First-principles data

Crystal, Symmetry, Functional, Result
K₂YF₅ (potassium yttrium fluoride), #62, r2SCAN, electron density-of-states effective mass 0.56 m0; N_C (300 K) 1e+19 per cm³; splitting between the lowest and second-lowest conduction bands 0.67 eV; valence-band hole effective mass 19 m0; effective hole mass for density of states calculations 17 m0; effective density of states in the valence band at room temperature 1.8e+21 per cm³
C₁₄H₈N₄S₆, #2, r2SCAN+rVV10, electron density-of-states effective mass 6.4 m0; N_C (300 K) 4e+20 per cm³; splitting between the lowest and second-lowest conduction bands 0.01 eV; valence-band hole effective mass 2.4 m0; effective hole mass for density of states calculations 3.3 m0; effective density of states in the valence band at room temperature 1.5e+20 per cm³
Nb₂Si₂O₈(SO₄), #9, r2SCAN, electron density-of-states effective mass 8.4 m0; N_C (300 K) 6.1e+20 per cm³; splitting between the lowest and second-lowest conduction bands 0.00 eV; valence-band hole effective mass 4.2 m0; effective hole mass for density of states calculations 5.9 m0; effective density of states in the valence band at room temperature 3.6e+20 per cm³
Li₂Tl₃MoF₉ (lithium thallium molybdenum fluoride), #164, r2SCAN+U, electron density-of-states effective mass 8.2 m0; N_C (300 K) 5.9e+20 per cm³; energy offset of the next same-spin conduction band 2.26 eV; separation between the spin-up and spin-down conduction band minima 1.15 eV; valence-band hole effective mass 6.6 m0; effective hole mass for density of states calculations 8.4 m0
CaIn₂S₄ (calcium indium sulfide), #66, r2SCAN, electron density-of-states effective mass 0.69 m0; N_C (300 K) 1.4e+19 per cm³; splitting between the lowest and second-lowest conduction bands 0.75 eV; valence-band hole effective mass 0.88 m0; effective hole mass for density of states calculations 1.7 m0; effective density of states in the valence band at room temperature 5.5e+19 per cm³
CaAgPO₄, #63, r2SCAN, electron density-of-states effective mass 0.45 m0; N_C (300 K) 7.5e+18 per cm³; splitting between the lowest and second-lowest conduction bands 2.06 eV; valence-band hole effective mass 1.6 m0; effective hole mass for density of states calculations 5.9 m0; effective density of states in the valence band at room temperature 3.6e+20 per cm³
Cs3InV2Cl9, C2/m, r2SCAN+U+rVV10, electron density-of-states effective mass 11 m0; N_C (300 K) 9e+20 per cm³; energy offset of the next same-spin conduction band 1.86 eV; valence-band hole effective mass 40 m0; effective hole mass for density of states calculations 9.9 m0; effective density of states in the valence band at room temperature 7.8e+20 per cm³
NaCuUS3, Cmcm, r2SCAN, electron density-of-states effective mass 3.3 m0; N_C (300 K) 1.5e+20 per cm³; energy offset of the next same-spin conduction band 0.25 eV; separation between the spin-up and spin-down conduction band minima 0.99 eV; valence-band hole effective mass 7.1 m0; effective hole mass for density of states calculations 7.6 m0
RbCrCl₃ (rubidium chromium chloride), #15, r2SCAN+U+rVV10, electron density-of-states effective mass 8.4 m0; N_C (300 K) 6.1e+20 per cm³; energy offset of the next same-spin conduction band 0.00 eV; separation between the spin-up and spin-down conduction band minima 0.02 eV; valence-band hole effective mass 12 m0; effective hole mass for density of states calculations 7.6 m0
Ho₂Te₃ (holmium telluride), #70, r2SCAN+rVV10, electron density-of-states effective mass 0.88 m0; N_C (300 K) 2.1e+19 per cm³; splitting between the lowest and second-lowest conduction bands 0.00 eV; valence-band hole effective mass 0.47 m0; effective hole mass for density of states calculations 0.83 m0; effective density of states in the valence band at room temperature 1.9e+19 per cm³
RbAg₂PS₄, #121, r2SCAN, electron density-of-states effective mass 0.26 m0; N_C (300 K) 3.4e+18 per cm³; splitting between the lowest and second-lowest conduction bands 2.00 eV; valence-band hole effective mass 0.66 m0; effective hole mass for density of states calculations 0.64 m0; effective density of states in the valence band at room temperature 1.3e+19 per cm³
RbTl(SO₄)₂, #155, r2SCAN, electron density-of-states effective mass 1.6 m0; N_C (300 K) 5.2e+19 per cm³; splitting between the lowest and second-lowest conduction bands 4.42 eV; valence-band hole effective mass 3.8 m0; effective hole mass for density of states calculations 5.4 m0; effective density of states in the valence band at room temperature 3.2e+20 per cm³
Cu₂MgSe₂ (copper magnesium selenide), #166, r2SCAN, electron density-of-states effective mass 0.10 m0; N_C (300 K) 8.1e+17 per cm³; splitting between the lowest and second-lowest conduction bands 1.93 eV; valence-band hole effective mass 0.77 m0; effective hole mass for density of states calculations 4.2 m0; effective density of states in the valence band at room temperature 2.2e+20 per cm³
InHf2(PO4)3, R-3c, r2SCAN, electron density-of-states effective mass 8.5 m0; N_C (300 K) 6.2e+20 per cm³; splitting between the lowest and second-lowest conduction bands 0.00 eV; valence-band hole effective mass 11 m0; effective hole mass for density of states calculations 13 m0; effective density of states in the valence band at room temperature 1.2e+21 per cm³
Li₃ErY₂Te₆ (lithium erbium yttrium telluride), #12, r2SCAN+rVV10, electron density-of-states effective mass 1.1 m0; N_C (300 K) 2.9e+19 per cm³; splitting between the lowest and second-lowest conduction bands 0.38 eV; valence-band hole effective mass 0.59 m0; effective hole mass for density of states calculations 1.7 m0; effective density of states in the valence band at room temperature 5.5e+19 per cm³
CoV₃O₈ (cobalt vanadium oxide), #1, r2SCAN+U, electron density-of-states effective mass 7.2 m0; N_C (300 K) 4.9e+20 per cm³; energy offset of the next same-spin conduction band 0.15 eV; valence-band hole effective mass 6.3 m0; effective hole mass for density of states calculations 7.0 m0; effective density of states in the valence band at room temperature 4.7e+20 per cm³
KGaH4, P42/nmc, r2SCAN, electron density-of-states effective mass 0.80 m0; N_C (300 K) 1.8e+19 per cm³; splitting between the lowest and second-lowest conduction bands 0.03 eV; valence-band hole effective mass 2.3 m0; effective hole mass for density of states calculations 3.9 m0; effective density of states in the valence band at room temperature 1.9e+20 per cm³
Cr₂Ge₂O₇, #12, r2SCAN+U, electron density-of-states effective mass 3.0 m0; N_C (300 K) 1.3e+20 per cm³; energy offset of the next same-spin conduction band 0.24 eV; valence-band hole effective mass 5.8 m0; effective hole mass for density of states calculations 9.2 m0; effective density of states in the valence band at room temperature 7e+20 per cm³
Ca₂LaTaO₆ (calcium lanthanum tantalum oxide), #7, r2SCAN, electron density-of-states effective mass 1.7 m0; N_C (300 K) 5.4e+19 per cm³; splitting between the lowest and second-lowest conduction bands 0.16 eV; valence-band hole effective mass 4.8 m0; effective hole mass for density of states calculations 5.9 m0; effective density of states in the valence band at room temperature 3.6e+20 per cm³
K₂(SH)I, #11, r2SCAN+rVV10, electron density-of-states effective mass 0.37 m0; N_C (300 K) 5.7e+18 per cm³; splitting between the lowest and second-lowest conduction bands 0.54 eV; valence-band hole effective mass 3.1 m0; effective hole mass for density of states calculations 2.9 m0; effective density of states in the valence band at room temperature 1.2e+20 per cm³
WO(P₂O₇), #62, r2SCAN, electron density-of-states effective mass 6.2 m0; N_C (300 K) 3.9e+20 per cm³; splitting between the lowest and second-lowest conduction bands 0.00 eV; valence-band hole effective mass 8.9 m0; effective hole mass for density of states calculations 12 m0; effective density of states in the valence band at room temperature 1e+21 per cm³
LiCaN, Pnma, r2SCAN, electron density-of-states effective mass 0.32 m0; N_C (300 K) 4.6e+18 per cm³; splitting between the lowest and second-lowest conduction bands 0.67 eV; valence-band hole effective mass 2.8 m0; effective hole mass for density of states calculations 3.9 m0; effective density of states in the valence band at room temperature 1.9e+20 per cm³
Mg5NpN5, C2/m, r2SCAN, electron density-of-states effective mass 11 m0; N_C (300 K) 8.7e+20 per cm³; energy offset of the next same-spin conduction band 0.00 eV; valence-band hole effective mass 1.5 m0; effective hole mass for density of states calculations 2.4 m0; effective density of states in the valence band at room temperature 9.2e+19 per cm³
Ag2RhF8, C2/m, r2SCAN, electron density-of-states effective mass 4.2 m0; N_C (300 K) 2.2e+20 per cm³; energy offset of the next same-spin conduction band 0.17 eV; valence-band hole effective mass 34 m0; effective hole mass for density of states calculations 17 m0; effective density of states in the valence band at room temperature 1.7e+21 per cm³
Tl₃Dy₂SbTe₆, #12, r2SCAN+rVV10, electron density-of-states effective mass 0.28 m0; N_C (300 K) 3.6e+18 per cm³; splitting between the lowest and second-lowest conduction bands 0.42 eV; valence-band hole effective mass 0.32 m0; effective hole mass for density of states calculations 0.33 m0; effective density of states in the valence band at room temperature 4.8e+18 per cm³
CaZnOSe, #62, r2SCAN, electron density-of-states effective mass 0.26 m0; N_C (300 K) 3.3e+18 per cm³; splitting between the lowest and second-lowest conduction bands 1.21 eV; valence-band hole effective mass 0.51 m0; effective hole mass for density of states calculations 0.86 m0; effective density of states in the valence band at room temperature 2e+19 per cm³
SmCoH₆ (samarium cobalt hydride), #166, r2SCAN, electron density-of-states effective mass 2.2 m0; N_C (300 K) 8.4e+19 per cm³; splitting between the lowest and second-lowest conduction bands 2.61 eV; valence-band hole effective mass 5.0 m0; effective hole mass for density of states calculations 11 m0; effective density of states in the valence band at room temperature 9.5e+20 per cm³
ZnGaAlSe₄ (zinc gallium aluminum selenide), #82, r2SCAN, electron density-of-states effective mass 0.20 m0; N_C (300 K) 2.3e+18 per cm³; splitting between the lowest and second-lowest conduction bands 0.58 eV; valence-band hole effective mass 0.91 m0; effective hole mass for density of states calculations 2.7 m0; effective density of states in the valence band at room temperature 1.1e+20 per cm³
Th₃Sb₄ (thorium antimonide), #220, r2SCAN+rVV10, electron density-of-states effective mass 0.47 m0; N_C (300 K) 8e+18 per cm³; splitting between the lowest and second-lowest conduction bands 0.00 eV; valence-band hole effective mass 0.61 m0; effective hole mass for density of states calculations 4.4 m0; effective density of states in the valence band at room temperature 2.3e+20 per cm³
Li₂InAlTe₄ (lithium indium aluminum telluride), #82, r2SCAN+rVV10, electron density-of-states effective mass 0.53 m0; N_C (300 K) 9.7e+18 per cm³; splitting between the lowest and second-lowest conduction bands 0.69 eV; valence-band hole effective mass 0.81 m0; effective hole mass for density of states calculations 1.1 m0; effective density of states in the valence band at room temperature 2.7e+19 per cm³
Ca₂SnO₄ (calcium tin oxide), #138, r2SCAN, electron density-of-states effective mass 0.43 m0; N_C (300 K) 7.1e+18 per cm³; splitting between the lowest and second-lowest conduction bands 0.53 eV; valence-band hole effective mass 4.9 m0; effective hole mass for density of states calculations 14 m0; effective density of states in the valence band at room temperature 1.3e+21 per cm³
Ag₃BiF₆ (silver bismuth fluoride), #14, r2SCAN, electron density-of-states effective mass 3.5 m0; N_C (300 K) 1.7e+20 per cm³; splitting between the lowest and second-lowest conduction bands 0.19 eV; valence-band hole effective mass 1.9 m0; effective hole mass for density of states calculations 4.1 m0; effective density of states in the valence band at room temperature 2.1e+20 per cm³